Calculated properties

At the GGA-PBEsol level, HfZnO₃ (R-3) shows a unit cell volume (hexagonal axes) of 342.3 Å³ and a number of atoms in the cell of 30.

At the LDA level, defect zinc blende Si₃P₄ shows a unit cell volume (Z = 1) of 125.3 Å³ and a volume per atom of 17.90 Å³.

According to r²SCAN, Ag5Pd (R32) has a unit cell volume (hexagonal axes, 18 atoms) of 303.0 Å³ and a volume per atom of 16.83 Å³.

According to r²SCAN+U, PaMnAsO₆ (P-31c) has a unit cell volume of 220.3 Å³, a number of atoms in the cell of 18 and a volume per atom of 12.24 Å³.

According to HSE06, Cu2CdSiS4 (Pmn21) has a unit cell volume of 311.8 Å³ and a number of formula units Z of 2.

At the PET-OMAD-S (machine-learned potential) level, W2Mo3 (R-3m) shows a unit cell volume (hexagonal axes) of 238.7 Å³ and a number of formula units Z of 3.

At the vdW-DF3-opt2 level, ZnHg3Se4 (Amm2) shows a unit cell volume of 471.3 Å³ and a number of atoms in the cell of 16.

According to PET-OMAD-S (machine-learned potential), TaVGe₄ (C2/m) has a unit cell volume (12 atoms) of 181.7 Å³.

According to GGA-PBEsol, L10 ZnPd has a unit cell volume (2 atoms) of 27.49 Å³.

At the r²SCAN level, AlKSiO₄ (I-4) shows a unit cell volume of 215.6 Å³, a number of atoms in the cell of 14 and a volume per atom of 15.40 Å³.

According to r²SCAN+D3(BJ), C₅H₄N₂O₃S₂ (P-1) (remark: doubtful: the cell isn't fully relaxed) has a unit cell volume of 345.0 Å³, a number of atoms in the cell of 32 and a volume per atom of 10.78 Å³.

At the LDA level, SnGa₂Ir₂ (P-3m1) shows a unit cell volume of 84.39 Å³ and a number of formula units Z of 1.

According to HSEsol, AlNa₃P₂ (Ibam) has a unit cell volume of 528.2 Å³ and a number of atoms in the cell of 24.

At the PET-MAD-S 1.6 (machine-learned potential) level, Sn₂Mo (P6₂22) shows a unit cell volume of 174.2 Å³ and a number of atoms in the cell of 9.

According to r²SCAN+rVV10, BiRb₂Cs₂H (Cmc2₁) has a unit cell volume (24 atoms) of 1025 Å³.

According to r²SCAN, Cu3Au-type ZnPt₃ has a unit cell volume of 59.26 Å³ and a number of formula units Z of 1.

According to r²SCAN+rVV10, BaAgRbBr₄ (P2₁/m) has a unit cell volume (Z = 2) of 478.9 Å³.

According to r²SCAN+rVV10, VMg₂N₃ (Cmc2₁) has a unit cell volume of 285.8 Å³, a number of formula units Z of 4 and a volume per atom of 11.91 Å³.

At the GGA-PBEsol level, ordered Mg₀.₇₅Zn₀.₂₅O (P4/mmm) shows a unit cell volume of 75.63 Å³, a number of atoms in the cell of 8 and a volume per atom of 9.454 Å³.

According to GGA-PBEsol, CuMgCaS₃ (P-62c) has a unit cell volume (12 atoms) of 247.7 Å³.

At the r²SCAN level, RbLiPtF6 (P312) shows a unit cell volume of 148.2 Å³ and a number of atoms in the cell of 9.

According to PET-OMat-S (machine-learned potential), BiCdMgK₃O₆ (C2) has a unit cell volume of 363.1 Å³, a number of formula units Z of 2 and a volume per atom of 15.13 Å³.

According to r²SCAN+D4, BaHo2ZnO5 (Pnma) has a unit cell volume (36 atoms) of 486.4 Å³.

At the GGA-PBE level, BiAgAuPd (R-3m) shows a unit cell volume (hexagonal axes) of 475.4 Å³ and a number of formula units Z of 6.

According to r²SCAN, TiHf₂GeC₄ (P3m1) has a unit cell volume (Z = 1) of 114.2 Å³.

At the GGA-PBE level, TiSiC₂ (P6₃mc) shows a unit cell volume (8 atoms) of 94.67 Å³.

At the HSE06 level, Ag₃Te₂ (P4mm) shows a unit cell volume (5 atoms) of 126.6 Å³.

At the r²SCAN level, Cu₂HfSi₂ (I4/mmm) shows a unit cell volume of 140.2 Å³ and a number of atoms in the cell of 10.

According to PET-MAD-S 1.6 (machine-learned potential), InAl3Sb4 (Amm2) has a unit cell volume of 492.9 Å³ and a number of formula units Z of 2.

At the r²SCAN+rVV10 level, CaBe2N2 (I4/mcm) shows a unit cell volume of 207.6 Å³ and a number of atoms in the cell of 20.

At the r²SCAN level, Li₂S₂O₆ (R-3) shows a unit cell volume (hexagonal axes) of 460.2 Å³ and a number of atoms in the cell of 30.

According to r²SCAN, Ni₅Pr₂B₄ (C2/m) has a unit cell volume (22 atoms) of 274.3 Å³ and a volume per atom of 12.47 Å³.